Simulation summary

With r²SCAN, we obtain for cobalt-chromium-boron-phosphorus metallic glass (72 at.% Co, 5 at.% Cr, 12 at.% B and 11 at.% P) (remark: a learned potential made the glass) a phonon entropy at 300 K of 3.10 k_B per atom and a zero-point vibrational energy (ZPVE) of 46.1 meV atom⁻¹. Calculations on amorphous Al80P20 oxide with r²SCAN+rVV10 (remark: a learned potential made the glass) yield a phonon entropy at 300 K of 1.64 k_B per atom and a zero-point vibrational energy (ZPVE) of 96.3 meV atom⁻¹. Calculations on amorphous Ta58Ge25Zn9Al8 oxide with r²SCAN+rVV10 (remark: a learned potential made the glass) yield a phonon entropy at 300 K of 2.38 k_B per atom and a zero-point vibrational energy (ZPVE) of 74.3 meV atom⁻¹. With r²SCAN+rVV10, we obtain for a-Al$_{28.1}$Hf$_{7.7}$Y$_{2.7}$O$_{61.5}$ (remark: a learned potential made the glass) a phonon entropy at 300 K of 1.84 k_B per atom and a zero-point vibrational energy (ZPVE) of 83.7 meV atom⁻¹. Calculations on a-SiC$_{0.667}$ (2.417 g/cm3) with r²SCAN+rVV10 (remark: a learned potential made the glass) yield a phonon entropy at 300 K of 1.59 k_B per atom and a zero-point vibrational energy (ZPVE) of 88.0 meV atom⁻¹. Calculations on a-Ti$_{14}$Te$_{19.3}$O$_{66.7}$ with r²SCAN+rVV10 (remark: a learned potential made the glass) yield a phonon entropy at 300 K of 2.55 k_B per atom and a zero-point vibrational energy (ZPVE) of 67.1 meV atom⁻¹. With r²SCAN+rVV10, we obtain for a-SiC$_{0.435}$N$_{0.739}$ (2.736 g/cm3) (remark: a learned potential made the glass; the glass is under strong stress) a phonon entropy at 300 K of 1.27 k_B per atom and a zero-point vibrational energy (ZPVE) of 102 meV atom⁻¹. With r²SCAN+rVV10, we obtain for amorphous Si68Ca32 oxynitride with 60% N (remark: a learned potential made the glass) a phonon entropy at 300 K of 1.70 k_B per atom and a zero-point vibrational energy (ZPVE) of 95.5 meV atom⁻¹. With r²SCAN+rVV10, we obtain for amorphous Si45N21C18H16 at 2.093 g/cm³ (remark: a learned potential made the glass) a phonon entropy at 300 K of 1.30 k_B per atom and a zero-point vibrational energy (ZPVE) of 119 meV atom⁻¹. Calculations on a-SiC$_{0.406}$N$_{0.156}$ (2.417 g/cm3) with r²SCAN+rVV10 (remark: a learned potential made the glass) yield a phonon entropy at 300 K of 1.67 k_B per atom and a zero-point vibrational energy (ZPVE) of 86.4 meV atom⁻¹. With r²SCAN+rVV10, we obtain for a-Hf$_{20.3}$Al$_{5.4}$Zr$_{5.4}$Ta$_{2.7}$O$_{66.2}$ (remark: a learned potential made the glass) a phonon entropy at 300 K of 2.30 k_B per atom and a zero-point vibrational energy (ZPVE) of 71.3 meV atom⁻¹. Calculations on molybdenum-tantalum-titanium metallic glass (52 at.% Mo, 26 at.% Ta and 22 at.% Ti) with r²SCAN (remark: a learned potential made the glass; some cells are partly ordered) yield a phonon entropy at 300 K of 4.20 k_B per atom and a zero-point vibrational energy (ZPVE) of 29.7 meV atom⁻¹. With r²SCAN+rVV10, we obtain for a-Al$_{20.8}$B$_{10}$Si$_{7.7}$O$_{61.5}$ (remark: a learned potential made the glass) a phonon entropy at 300 K of 1.61 k_B per atom and a zero-point vibrational energy (ZPVE) of 104 meV atom⁻¹. Calculations on iron-tungsten-hafnium-phosphorus metallic glass (68 at.% Fe, 12 at.% W, 11 at.% Hf and 9 at.% P) with r²SCAN (remark: a learned potential made the glass) yield a phonon entropy at 300 K of 3.84 k_B per atom and a zero-point vibrational energy (ZPVE) of 34.5 meV atom⁻¹. Calculations on amorphous La84Al16 oxide with r²SCAN+rVV10 (remark: a learned potential made the glass) yield a phonon entropy at 300 K of 3.04 k_B per atom and a zero-point vibrational energy (ZPVE) of 53.8 meV atom⁻¹. With r²SCAN+rVV10, we obtain for a-Si$_{28.8}$Al$_{5.5}$O$_{65.8}$ (remark: a learned potential made the glass) a phonon entropy at 300 K of 1.71 k_B per atom and a zero-point vibrational energy (ZPVE) of 103 meV atom⁻¹. Calculations on a-Si$_{23.9}$Ti$_{7.1}$Li$_{4.6}$O$_{64.3}$ with r²SCAN+rVV10 (remark: a learned potential made the glass) yield a phonon entropy at 300 K of 1.83 k_B per atom and a zero-point vibrational energy (ZPVE) of 95.9 meV atom⁻¹. Calculations on amorphous Ge28Sb19Se27Te26 with r²SCAN+rVV10 (remark: a learned potential made the glass) yield a phonon entropy at 300 K of 5.39 k_B per atom and a zero-point vibrational energy (ZPVE) of 21.9 meV atom⁻¹. Calculations on a-Si$_{30.9}$Al$_{9.7}$O$_{25.5}$N$_{33.9}$ with r²SCAN+rVV10 (remark: a learned potential made the glass) yield a phonon entropy at 300 K of 1.37 k_B per atom and a zero-point vibrational energy (ZPVE) of 106 meV atom⁻¹. Calculations on amorphous Ga75Ge25 oxide with r²SCAN+rVV10 (remark: a learned potential made the glass) yield a phonon entropy at 300 K of 2.26 k_B per atom and a zero-point vibrational energy (ZPVE) of 73.7 meV atom⁻¹. Calculations on a-Ti$_{22}$Hf$_{8.5}$Y$_{3.4}$O$_{66.1}$ with r²SCAN+rVV10 (remark: a learned potential made the glass) yield a phonon entropy at 300 K of 2.19 k_B per atom and a zero-point vibrational energy (ZPVE) of 72.1 meV atom⁻¹. With r²SCAN+rVV10, we obtain for amorphous B68Y32 oxide (remark: a learned potential made the glass) a phonon entropy at 300 K of 1.79 k_B per atom and a zero-point vibrational energy (ZPVE) of 108 meV atom⁻¹. With r²SCAN+rVV10, we obtain for amorphous Hf70Al30 oxynitride with 32% N (remark: a learned potential made the glass) a phonon entropy at 300 K of 2.24 k_B per atom and a zero-point vibrational energy (ZPVE) of 74.0 meV atom⁻¹. With r²SCAN+rVV10, we obtain for amorphous Ta95Al5 oxide (remark: a learned potential made the glass) a phonon entropy at 300 K of 2.43 k_B per atom and a zero-point vibrational energy (ZPVE) of 72.4 meV atom⁻¹.